Cd3AsI3 (space group Pm, no. 6) by r2SCAN+rVV10 => ΔE(VB1–VB2) 0.16 eV
LaNb2Si2C (space group P4/mmm) by MACE-MPA-0 (machine-learned potential) => volume 17.7 A^3/atom
Pt2CuAu (space group R-3m) by DFT-r2SCAN => reflectivity for light of wavelength 450 nm 60 %, reflectivity for light of wavelength 550 nm 66 %, reflectivity for light of wavelength 633 nm 69 %, reflectivity for light of wavelength 650 nm 69 %
K3PO3S (space group R3c, no. 161) by DFT-r2SCAN => bulk-to-shear modulus ratio 2.00, longitudinal wave speed c_L 4.69 km/s, transverse speed of sound 2.57 km/s, mean sound speed 2.87 km/s, Debye temperature (Θ_D) 313 K, minimum lattice contribution to the thermal conductivity 0.73 W/m-K
Rb2WCl2F4 (space group C2/m, no. 12) by r2SCAN+U => electron density-of-states effective mass 14 m0, electron effective density of states (Nc) at 300 K 1.3e+21 cm⁻³, energy distance to the next-lowest conduction band with the same spin orientation 0.97 eV, m_h* 24 m0, hole DOS effective mass 11 m0, N_v at 300 K 9.4e+20 cm⁻³
EuAmZrTiO6 (space group F-43m, no. 216) by r2SCAN+U => L* value 47, CIELAB red-green coordinate a* -5, b* (CIELAB color) -6, C* 8
ordered Sb2Se1.5S1.5 (space group P21/m, no. 11) by r2SCAN+rVV10 => shortest Sb–S distance 2.46 Å, shortest Sb–Se distance 2.66 Å
Cr3Ni3Pd (space group P4/mmm) by DFT-r2SCAN => volume 12.4 A^3/atom
PdSi(001)/Si(111) contact with C dopant atoms on interfacial Si sites, areal density 1.3 × 10¹⁴ cm⁻² by DFT-r2SCAN (remark: another sort of site lies lower; an idealized interface; this method failed its lab check) => dopant segregation energy (interface minus Si bulk) -0.46 eV, ΔE_seg (PdSi bulk → interface) -1.93 eV, partition energy ΔE_part (PdSi − Si) 1.47 eV, change in the conduction-band Schottky barrier with dopant segregation (doped − undoped) 0.01 eV
La3In2Al2 (space group C2/m, no. 12) by DFT-r2SCAN => free-carrier plasma frequency 2.66 eV, rms band velocity at the Fermi level 3.46 ×10⁵ m/s, λ × ρ_0 25.4 ×10⁻¹⁶ Ω m², minimum plasma frequency 2.26 eV, max. plasma freq. 3.12 eV, ρ_0λ along the best axis 19.1 ×10⁻¹⁶ Ω m²
In5PAs2Sb2 (space group I-4m2, no. 119), (1 0 0) slab, 6.6 Å thin film by HSE03 => computed E_gap 0.51 eV
NaCuCrTe3 (space group P21/m, no. 11) by r2SCAN+rVV10 => product of resistivity and electron mean free path along the least favourable axis 350 ×10⁻¹⁶ Ω m², degree of transport spin polarisation -3 %
CaYGa2Al2 (space group P-3m1, no. 164) by DFT-r2SCAN => volume 22.7 A^3/atom
Ca5ScAg6 (space group Cmmm, no. 65) by DFT-r2SCAN => product of resistivity and electron mean free path along the least favourable axis 14.8 ×10⁻¹⁶ Ω m²
Sc6NiGa5 (space group Cmmm, no. 65) by DFT-r2SCAN (remark: metallic, and in good metals electrons carry most of the heat) => bulk-to-shear modulus ratio 2.11, longitudinal wave speed c_L 5.30 km/s, transverse speed of sound 2.85 km/s, mean sound speed 3.19 km/s, Debye temperature (Θ_D) 361 K, minimum lattice contribution to the thermal conductivity 0.89 W/m-K
β-calcium borohydride (space group P42/m, no. 84) by DFT-r2SCAN => incompressibility 20 GPa
Ba4AgIn3 (space group P4/mmm, no. 123) by DFT-r2SCAN => free-carrier plasma frequency 2.73 eV, rms band velocity at the Fermi level 3.81 ×10⁵ m/s, λ × ρ_0 28.3 ×10⁻¹⁶ Ω m², minimum plasma frequency 2.29 eV, max. plasma freq. 2.92 eV, ρ_0λ along the best axis 23.9 ×10⁻¹⁶ Ω m²
hexagonal chromium disilicide by HSEsol => computed minimum vertical gap between the valence and conduction bands 1.60 eV; vs measured: smallest direct gap = 0.67 eV (optical absorption)
InGaS3 (space group Cmc21, no. 36), gap: G0W0, wavelength: 589, thickness: 500 by r2SCAN with independent particles and G0W0's gap, at long wavelengths => static refractive index in the independent-particle approximation 2.42, independent-particle birefringence Δn in the long-wavelength limit 0.098
Ag3Au3Sn2 (space group C2/m, no. 12) by DFT-r2SCAN => reflectivity for light of wavelength 450 nm 68 %, reflectivity for light of wavelength 550 nm 70 %, reflectivity for light of wavelength 633 nm 69 %, reflectivity for light of wavelength 650 nm 70 %
Ca2CuRuO6 (space group P21/c) by DFT-r2SCAN (remark: without LO-TO splitting) => highest-frequency Γ mode without LO–TO splitting 660 cm^-1
La6AlSn (space group P4/mmm, no. 123) by DFT-r2SCAN => volume 31.7 A^3/atom
LiIr5Be6 (space group Immm, no. 71) by DFT-r2SCAN => density of states at the Fermi level with spin-orbit coupling 0.34 per eV per atom, E_coh (SOC) 5.22 eV atom⁻¹
rhombohedral PtTe(0001)/cubic sodium chloride (100) interface by r2SCAN+rVV10 => minimum interfacial distance 3.44 Å, interface dipole Δ 0.13 eV